Computed values

compound & space group & functional & volume-normalised absorption cross-section of a small spherical particle in water over 400–700 nm [μm²/μm³] & volume-normalised absorption cross-section of a small spherical particle in water over 700–1350 nm [μm²/μm³] \\
\hline
EuPt4In & F-43m & DFT-r2SCAN & 13 & 5.2 \\
LaRuIn4 & Cmcm & DFT-r2SCAN & 16 & 5.1 \\
BaRhBiSb & Cmcm & r2SCAN+rVV10 & 20 & 9.0 \\
Sr3CaPd8 & R3m & DFT-r2SCAN & 21 & 4.6 \\
ScCr6Si6 & P6/mmm & DFT-r2SCAN & 14 & 5.6 \\
FeNiPt2 & I4/mmm & DFT-r2SCAN & 10 & 4.4 \\
Ba2ZnFeO6 & Fm-3m & r2SCAN+U & 19 & 7.3 \\
Fe5Co2 & I4/mmm & DFT-r2SCAN & 14 & 5.9 \\
Y8Pd24Al & Pm-3m & DFT-r2SCAN & 11 & 3.5 \\
Y3Mg3PdPt2 & P-62m & DFT-r2SCAN & 25 & 6.2 \\
ZrRhAl & Pnma & DFT-r2SCAN & 13 & 4.8 \\
Mg8RhGa2 & C2/m & DFT-r2SCAN & 11 & 3.8 \\
Ba2FeRhO6 & Fm-3m & r2SCAN+U & 10 & 5.5 \\
Y2Ir2Ge & C2/c & DFT-r2SCAN & 15 & 6.0 \\
Na2HgPb & Cmcm & DFT-r2SCAN & 18 & 3.5 \\
Ta5Nb7 & Cmmm & DFT-r2SCAN & 15 & 4.3 \\
NiHg & Pm-3m & DFT-r2SCAN & 15 & 7.6 \\
TiRuSi & Ima2 & DFT-r2SCAN & 9.0 & 3.2 \\
MgZrCoRh & F-43m & DFT-r2SCAN & 14 & 5.6 \\
LaPdPtZn2 & Imm2 & DFT-r2SCAN & 20 & 5.1 \\
SrCaGe3 & Cmcm & DFT-r2SCAN & 13 & 10 \\
polydymite (Ni3S4) & - & DFT-r2SCAN & 21 & 4.9 \\
Y8GeBi3Te4 & R-3m & r2SCAN+rVV10 & 12 & 11 \\